With hybrid DFT (HSE06), we obtain for Ti on Si's site next to interstitial H in 4H-SiC (P63mc) an E_bind (Ti_Si^{0} + H_i^{+} → (Ti_Si–H_i)^{+}, energy released on pairing) of 0.91 eV and an E_bind (Ti_Si^{0} + H_i^{-} → (Ti_Si–H_i)^{-}, energy released on pairing) of 0.78 eV.